First-principles data

Within DFT (r2SCAN), In<sub>2</sub>La<sub>3</sub>Pd<sub>2</sub>RhSn in Amm2 is found to have a mean interband ε″ (800–2500 nm) of 32. ScHfTi in Cmcm was studied in DFT (r2SCAN), where its mean interband ε″ (800–2500 nm) equals 35. Mg<sub>5</sub>Rh<sub>6</sub>W in Immm was studied in DFT (r2SCAN), where its mean interband ε″ (800–2500 nm) equals 36. Within DFT (r2SCAN), Se<sub>3</sub>Y<sub>4</sub>Zn in I4/mmm is found to have a mean interband ε″ (800–2500 nm) of 21. Within DFT (r2SCAN), CuPd<sub>6</sub>Zr in P4/mmm is found to have a mean interband ε″ (800–2500 nm) of 33. Within DFT (r2SCAN), Fe<sub>3</sub>TaV<sub>2</sub> in P4/mmm is found to have a mean interband ε″ (800–2500 nm) of 50. Within DFT (r2SCAN), FePt<sub>2</sub>Rh in Cmmm is found to have a mean interband ε″ (800–2500 nm) of 49. C<sub>3</sub>Mn<sub>2</sub>Y<sub>2</sub> in C2/m was studied in DFT (r2SCAN), where its mean interband ε″ (800–2500 nm) equals 25. Within DFT (r2SCAN), ScCr2Al4 in I4/mmm is found to have a mean interband ε″ (800–2500 nm) of 22. Cu<sub>2</sub>LaSn<sub>2</sub> in I4/mmm was studied in DFT (r2SCAN), where its mean interband ε″ (800–2500 nm) equals 22. Within DFT (r2SCAN), LaMnNiP2 in I-4m2 is found to have a mean interband ε″ (800–2500 nm) of 22. Within DFT (r2SCAN), Au<sub>3</sub>Cu<sub>3</sub>Pt<sub>2</sub> in Immm is found to have a mean interband ε″ (800–2500 nm) of 32.